Calculated properties

We ran r2SCAN+rVV10 on LiInSe2 (Fd-3m) and found that its heat of formation is -1.0 eV/atom.